First-principles data

formula  space group  case  method  remark  result
BiSb3S6  No. 8  -  PET-OMAD-S+D3(BJ) (machine-learned potential)  -  lowest q = 0 optical phonon frequency ν_opt (minus sign if imaginary) 51.69 1/cm
Ba2CaAg2S4  No. 12  -  r²SCAN+rVV10 shifted to the HSE06 gap  -  static index of refraction (electronic only) 2.38; high-frequency dielectric constant 5.65; refractive index at 589 nm 2.52; long-wavelength Δn 0.055; birefringence at 589 nm 0.059; threshold energy for direct absorption of 1 per micrometer 2.68 eV
BiSb3O9  No. 11  N incorporated on the O sublattice (N_O), site 4f at 0.27 0.54 0.47, in equilibrium with the phases into which the crystal would decompose  r²SCAN with HSE06 band edges  -  formation energy in the +3 charge state with the Fermi level at the valence band maximum 2.10 eV; formation energy in the +2 charge state with the Fermi level at the valence band maximum 3.49 eV; formation energy in the 0 charge state with the Fermi level at the valence band maximum 4.88 eV; formation energy in the -1 charge state with the Fermi level at the valence band maximum 5.99 eV
orthorhombic SrSnO3  No. 62  neutral O monovacancy (V_O), site 4c at 0.49 0.25 0.57, O-rich  DFT-r2SCAN  -  defect formation enthalpy ΔHf 4.69 eV
KNaSmTaO5  P4/nmm  -  DFT-r2SCAN  -  11 component of the elastic stiffness tensor in Voigt notation 201 GPa; 12 component of the elastic stiffness tensor in Voigt notation 39.8 GPa; 13 component of the elastic stiffness tensor in Voigt notation 48.5 GPa; 33 component of the elastic stiffness tensor in Voigt notation 119 GPa; 44 component of the elastic stiffness tensor in Voigt notation 32.7 GPa; 66 component of the elastic stiffness tensor in Voigt notation 33.2 GPa
C2/m Ni3Sn4(100) on a Pnma BaCO3(001) substrate  -  -  r²SCAN+rVV10 with HSE06 band edges  this method failed a lab check: a barrier's change between two metals on one substrate  barrier height ΦBn 2.45 eV; barrier height ΦBp 3.82 eV
MoFe2Pt8  No. 12  -  DFT-r2SCAN  -  saturation magnetic polarisation Js 0.59 T; spin polarization P at the Fermi energy -11 %
HfH2S  No. 160  -  DFT-r2SCAN  -  ΔE(VB1–VB2) 2.29 eV
KLiHgS2  No. 119  -  DFT-HSE06  -  calculated lowest direct bandgap 2.014 eV
Ti5Zn2Al  No. 139  -  DFT-r2SCAN  -  C33 156.9 GPa; C44 101.2 GPa; Poisson's ratio from the Hill-averaged bulk and shear moduli 0.284; longitudinal sound speed in the polycrystalline material 6.164 km s⁻¹; transverse elastic wave velocity in the polycrystal 3.383 km s⁻¹; Debye temperature (elastic) 446.6 K
CeRuSiH  No. 129  -  DFT-r2SCAN  -  electronic DOS at the Fermi energy 0.50 per eV per atom
ScNi4Cd  No. 216  -  DFT-r2SCAN  -  electron-phonon coupling parameter λep 0.14; partial λ of the lowest three phonon branches relative to λ_tot 15 %; critical temperature for superconductivity 0.00 K; superconducting Tc from anisotropic theory 0.00 K; phonon-enhanced Sommerfeld coefficient 9.6 mJ/(K² mol of formula units); sum of the spin-up and spin-down DOS at the Fermi energy 0.59 per eV per atom
CaPdZn2Ge  No. 44  -  DFT-r2SCAN  metallic, and in good metals electrons carry most of the heat  ratio of bulk modulus to shear modulus 3.51; longitudinal elastic wave velocity (vl) 4.15 km s⁻¹; transverse elastic wave velocity vt 1.89 km s⁻¹; average speed of sound 2.13 km s⁻¹; Debye temperature TD 239 K; lower limit of lattice thermal conductivity 0.63 W/m-K
KNiIrBr6  P312  -  r²SCAN+U+rVV10  -  spin splitting between the valence band edges 0.01 eV; fully spin-polarised energy range at the bottom of the conduction band 0.20 eV
Ca2Sn3Bi3  No. 189  -  r²SCAN+rVV10  -  N_3d(EF) of Ca in states/(eV·Ca atom) 0.20; N_5s(EF) of Sn in states/(eV·Sn atom) 0.11; N_5p(EF) of Sn in states/(eV·Sn atom) 0.13; N_6s(EF) of Bi in states/(eV·Bi atom) 0.011; N_6p(EF) of Bi in states/(eV·Bi atom) 0.48
TiNi3  No. 194  -  DFT-r2SCAN  metallic, and in good metals electrons carry most of the heat  ratio of bulk modulus to shear modulus 2.27; longitudinal elastic wave velocity (vl) 6.45 km s⁻¹; transverse elastic wave velocity vt 3.40 km s⁻¹; average speed of sound 3.80 km s⁻¹; Debye temperature TD 503 K; lower limit of lattice thermal conductivity 1.5 W/m-K